Computed values

compound & space group & theory & reflectance (450 nm) [%] & reflectance (550 nm) [%] & reflectance (633 nm) [%] & reflectance (650 nm) [%] \\
\hline
Ca3Ag9Al2 & Immm & r2SCAN meta-GGA & 74 & 78 & 78 & 78 \\
Ag6GaAl5 & C2/m & r2SCAN meta-GGA & 73 & 75 & 76 & 76 \\
Ag3Po2Cl2 & C2/m & r²SCAN+rVV10 & 35 & 29 & 27 & 27 \\
Zn3IrMg2 & R-3m & r2SCAN meta-GGA & 50 & 53 & 54 & 54 \\